| compound | symmetry | method | remark | net moment [μB/formula unit] |
|---|---|---|---|---|
| NiHfO$_{2}$F$_{2}$ | I4$_{1}$md | r2SCAN+U | - | 0.00 |
| Zr$_{8}$GeSi$_{7}$O$_{32}$ | I$\bar{4}$ | PBE0 | - | 0.00 |
| Ba$_{2}$InNb$_{3}$O$_{10}$ | Amm2 | DFT (r2SCAN) | - | 0.00 |
| BaNi$_{2}$Al | C2/m | DFT (r2SCAN) | the magnetic order is undecided | 0.00 |
| Co$_{3}$Al | P4/mmm | DFT (r2SCAN) | - | 4.8 |
| rutile ZnF$_{2}$ | P4$_{2}$/mnm | DFT (r2SCAN) | - | 0.00 |
| La$_{4}$Zn$_{2}$In | R$\bar{3}$m | DFT (r2SCAN) | - | 0.00 |
| YFeGa2 | Cmmm | DFT (r2SCAN) | - | 0.00 |
| Na$_{5}$NpO$_{4}$ | C2/m | DFT (r2SCAN) | - | 0.00 |
| TlAgSe | Pnma | HSE06+D3 | - | 0.00 |
| LaLuSc$_{2}$O$_{6}$ | Pmn2$_{1}$ | DFT (r2SCAN) | - | 0.00 |
| MnPd$_{3}$Cu$_{3}$ | P6$_{3}$/m | DFT (r2SCAN) | - | 4.6 |
| Ni$_{2}$HfTiO$_{6}$ | R3 | RPBE | another spin order may be lower | 4.0 |
| YMg$_{2}$O$_{2}$(PO$_{4}$) | C2/c | r2SCAN+rVV10 | - | 0.00 |
| Sc5S4Cl2 | P-3m1 | DFT (r2SCAN) | - | 0.00 |
| Ta$_{3}$GeC | Cmcm | DFT (PBE) | - | 0.00 |